Calculated properties

AgCuCdSiS4 in I-4, S vacancy; r2SCAN with HSE06 band edges; no. of unpaired e⁻ (charge +2): 0.00; no. of unpaired e⁻ (charge 0): 0.00; no. of unpaired e⁻ (charge -1): 1
rock-salt MgSe in Fm-3m, Zn on Mg's site; r2SCAN with HSE06 band edges; no. of unpaired e⁻ (charge +1): 1; no. of unpaired e⁻ (charge 0): 0.00